Task: estimate the r²SCAN+rVV10 result for RbCaScCl6 (rubidium calcium scandium chloride) in #163.
Answer: bulk over shear modulus 2.55, longitudinal sound speed 3.31 km/s, transverse sound speed 1.68 km/s, mean sound speed 1.89 km/s, Debye temperature 179 K and minimum lattice thermal conductivity 0.38 W/(m K)

Task: estimate the r²SCAN+U result for NiZrF6 (nickel zirconium fluoride) in #225.
Answer: electrons per atom (filled shells, Ni 3d) 8.1, band centre from the valence band top (filled shells, Ni 3d) -1.29 eV, electrons per atom (filled shells, Zr 4d) 1.5, band centre from the valence band top (filled shells, Zr 4d) -3.72 eV, electrons per atom (filled shells, F 2p) 5.6 and band centre from the valence band top (filled shells, F 2p) -2.78 eV

Task: estimate the r²SCAN+rVV10 result for Sc4PI5 in #12.
Answer: reflectance (450 nm) 11 %, reflectance (550 nm) 23 %, reflectance (633 nm) 33 % and reflectance (650 nm) 34 %

Q: What does HSE06+D3(BJ) give for a neutral S vacancy (site 1 of 3) in Zr2S3Te in C2/m (36-atom cell)?
A: The computed widest gap near the Fermi level is 0.526 eV and the computed gap between filled and empty levels is 0.000 eV.

Task: estimate the r²SCAN+rVV10 result for Tm2GeAt2 in #164.
Answer: hole mass (in the ab plane) 0.48 m_e and hole mass (along c) 4.8 m_e

Task: estimate the isotropic Eliashberg theory in r²SCAN result for Sc4Ni2InSi4 (scandium nickel indium silicide) in #12.
Answer: superconducting temperature by isotropic Eliashberg theory in r2SCAN 0.0 K

Task: estimate the optPBE-vdW result for TaAgPtPd in I-4m2.
Answer: density of states within about 0.2 eV of the Fermi level 0.908 states/eV per atom and mean Fermi velocity 2.485 10⁵ m/s

Q: What does HSE06+D3(BJ) give for NbPt4Se8Te2 in #156 (under 2 GPa pressure)?
A: The volume is 19.7 Å³/atom.

Q: What does r²SCAN+rVV10 give for AgMgBr4 (silver magnesium bromide) in #2?
A: The formation energy is -0.99 eV/atom.

Q: What does r2SCAN give for the Ag(Zn)-Sn(Zn) associate in wurtzite zinc oxide?
A: The transition level above valence band (+2/+1) is -0.20 eV.

Q: What does r2SCAN give for Ti4MnAl3 in P4/mmm?
A: The plasma frequency is 2.68 eV, the rms Fermi velocity is 2.33 ×10⁵ m/s, the resistivity times mean free path is 17.9 ×10⁻¹⁶ Ω m², the lowest plasma frequency is 1.78 eV, the highest plasma frequency is 3.03 eV and the resistivity times mean free path along best axis is 14.4 ×10⁻¹⁶ Ω m².

Q: What does r²SCAN+rVV10 give for TlCuAsCl6 in #5?
A: The hole mass (at 4° from c) is 1.2 m_e, the hole mass (along b) is 2.7 m_e and the hole mass (at 4° from the normal to the bc plane) is 2.8 m_e.

Q: What does PET-OMat-S (machine-learned potential) give for AlIn3P4 (aluminum indium phosphide) in #221 (remark: without LO-TO splitting)?
A: The highest zone-center phonon is 291 cm-1.

Q: What does r²SCANh give for Cs2OsO2Br4 in #12?
A: The volume is 33.0 Å³/atom.

Task: estimate the r2SCAN result for CaWON2 in #1.
Answer: electron Frohlich coupling 1.28, electron polaron binding 90 meV, electron polaron mass 0.94 m_e, hole Frohlich coupling 1.62, hole polaron binding 115 meV and hole polaron mass 1.7 m_e

Task: estimate the r²SCAN+rVV10 result for amorphous Si40Al31Hf29 oxynitride with 10% N (remark: a learned potential made the glass).
Answer: density 4.77 g/cm³

Q: What does r2SCAN give for Al5O6(BO3) in #36?
A: The formation energy is -3.20 eV/atom.

Task: estimate the r²SCAN with HSE06 band edges result for C on Si's site in beta-MoSi2 in P6222 (in the growth that favours it most).
Answer: formation energy with Fermi level at valence band top (charge -2) 4.13 eV and formation energy with Fermi level at valence band top (charge -4) 5.08 eV

Task: estimate the r2SCAN result for YFeAl11 in C2/m.
Answer: plasma frequency 3.88 eV, rms Fermi velocity 4.99 ×10⁵ m/s, resistivity times mean free path 18.1 ×10⁻¹⁶ Ω m², lowest plasma frequency 3.12 eV, highest plasma frequency 4.35 eV and resistivity times mean free path along best axis 15.0 ×10⁻¹⁶ Ω m²

Task: estimate the r²SCAN+U result for CuV2(PO4)3 in C2.
Answer: mean Bader charge (Cu) 1.16 e, mean Bader charge (V) 2.27 e, mean Bader charge (P) 3.90 e and mean Bader charge (O) -1.45 e

Q: What does r²SCAN+SOC give for Na2PtS2 (sodium platinum sulfide) in #36 (remark: The undoped crystal's own electrons and holes change the coefficient by 10 μV/K or more up to 10¹⁸ per cm³ at 900 K, and the second set's often at heavier doping and lower temperature too. Those values hang on the gap, and on giving electrons and holes the same relaxation time. r2SCAN usually makes a gap too narrow. HSE06 gives these bands a gap of 2.26 eV)?
A: The undoped conductivity over relaxation time (a, 900 K) is 0.011 ×10¹⁸ per Ω m s, the undoped conductivity over relaxation time (b, 900 K) is 0.00061 ×10¹⁸ per Ω m s and the undoped conductivity over relaxation time (c, 900 K) is 0.0016 ×10¹⁸ per Ω m s.

Q: What does r2SCAN give for NpCo2Si2 (neptunium cobalt silicide) in #139?
A: The largest spin moment within a sphere is 3.50 μB.

Q: What does r²SCAN+rVV10 give for C6H4AgN5 in P-1?
A: The electrons per atom (filled shells, Ag 4d) is 9.9, the band centre from the valence band top (filled shells, Ag 4d) is -1.68 eV, the electrons per atom (filled shells, C 2p) is 2.7, the band centre from the valence band top (filled shells, C 2p) is -5.49 eV, the electrons per atom (filled shells, N 2p) is 3.3 and the band centre from the valence band top (filled shells, N 2p) is -4.45 eV.

Task: estimate the r2SCAN result for a random alloy of TiAlGa (Ga content 75%) in #123.
Answer: mixing energy -1.0 meV/atom, interaction parameter -0.011 eV per shared site, net spin moment 0.00 μB/atom, density 5.70 g/cm³ and volume above Vegard's law -0.1 %

Q: What does r²SCAN+U give for CaCr(CO3)2 in #2?
A: The electron effective mass is 6.00 m_e.

Q: What does SevenNet-l3i5 (machine-learned potential) give for Cs2KWBrCl5 in #107?
A: The bulk modulus is 15 GPa.

Q: What does r²SCAN+rVV10 give for Sr2AgAuBi2 intermetallic in #187?
A: The reflectance (450 nm) is 55 %, the reflectance (550 nm) is 56 %, the reflectance (633 nm) is 53 % and the reflectance (650 nm) is 51 %.

Task: estimate the r2SCAN result for Sc8NiAu2 intermetallic in #12.
Answer: field gradient Vzz (Ni) 2.56 ×10²¹ V/m², field gradient's asymmetry (Ni) 0.64, quadrupole coupling size (Ni) 10.0 MHz and highest NQR line (Ni) 5.34 MHz

Q: What does r2SCAN give for La3Sn7 intermetallic in #65?
A: The states at the Fermi level per eV per atom of its element (La 5d) is 0.40, the states at the Fermi level per eV per atom of its element (La 4f) is 0.11, the states at the Fermi level per eV per atom of its element (Sn 5s) is 0.049 and the states at the Fermi level per eV per atom of its element (Sn 5p) is 0.35.

Task: estimate the r2SCAN result for the (001) facet of GdBiFe2O6 (gadolinium bismuth iron oxide) in #11.
Answer: surface energy 1.10 J/m2

Task: estimate the MACE-MPA-0+D3(BJ) (machine-learned potential) result for PbSb2SnO6 in R3 (remark: without LO-TO splitting).
Answer: highest zone-center phonon 623 cm-1

Task: estimate the r²SCAN+rVV10 result for Ba3P4 (barium phosphide) in #43.
Answer: shear modulus 21 GPa and Young's modulus 54 GPa